DFT results

Crystal, Space group, Functional, Result
Ni2PdGa3, "P4/mmm, No. 123", DFT-r2SCAN, nearest-neighbour Ni–Ga distance 2.50 Å; nearest-neighbour Pd–Ga distance 2.66 Å
Ce(PO4)Cl, "C2/m, No. 12", DFT-r2SCAN, nearest-neighbour P–O distance 1.52 Å; nearest-neighbour Ce–O distance 2.21 Å; nearest-neighbour Ce–Cl distance 2.75 Å
Pr2Br5, "P21/m, No. 11", r2SCAN+rVV10, nearest-neighbour Pr–Br distance 2.98 Å
La3Pd4P4, "Immm, No. 71", DFT-r2SCAN, distance between nearest phosphorus atoms 2.31 Å; nearest-neighbour Pd–P distance 2.40 Å; nearest-neighbour La–Pd distance 3.13 Å; nearest-neighbour La–P distance 3.15 Å